- orthorhombic Al6TiW2 in #21: PBEsol unit cell volume 279.1 Å³, number of atoms in the cell 18
- tetragonal Si2Ta2TiZr in #107: r2SCAN unit cell volume 208.5 Å³, number of formula units Z 2